According to r2SCAN+U, Co₃(SeO₃)₃·H₂O in P-1, No. 2 has a largest spin moment within a sphere of 2.62 μB.
At the r2SCAN+U level, Na3Fe5O9 in C2/c shows a largest spin moment within a sphere of 3.98 μB, a mean spin splitting in the top 1 eV of filled states of 0.020 eV and a mean spin splitting in the bottom 1 eV of empty states of 0.008 eV.
According to r2SCAN+U, Mn2CrV3(PO4)6 in P1 has a largest spin moment within a sphere of 4.36 μB.
At the r2SCAN+rVV10 level, Sr₂Cu₂NpSe₅ (strontium copper neptunium selenide) in C2/m, No. 12 shows a largest spin moment within a sphere of 3.14 μB.